DFT results

Pd2Au in I4/mmm by PBEsol+DMFT => electronic specific-heat coefficient γ 9.483 mJ/(mol K²)
Ca2IrNi3P4 in P-4m2, at 4 GPa by PBEsol+DMFT => electronic specific-heat coefficient γ 15.44 mJ/(mol K²)
Ca2Co3P in R-3m by PBEsol+DMFT => electronic specific-heat coefficient γ 33.162 mJ/(mol K²)
Fe2CoNi2Ir7 in Cmm2, 2 + 2 superlattice by PBEsol+DMFT => electronic specific-heat coefficient γ 69.65 mJ/(mol K²)